Simulation summary

DFT-r2SCAN gives ordered AgIn0.5Al0.5Te2 (space group I-4) a fixed-lattice dE_CBM/dT at 300 K of -0.18 meV/K, a zero-point shift ΔE_CBM excluding lattice expansion of -16 meV and a CB edge energy shift ΔEc at 300 K excluding lattice expansion of -61 meV.
DFT-r2SCAN gives ordered Hf0.25Zr0.75O2 (space group P-1) a fixed-lattice dE_CBM/dT at 300 K of -0.12 meV/K, a zero-point shift ΔE_CBM excluding lattice expansion of -222 meV and a CB edge energy shift ΔEc at 300 K excluding lattice expansion of -234 meV.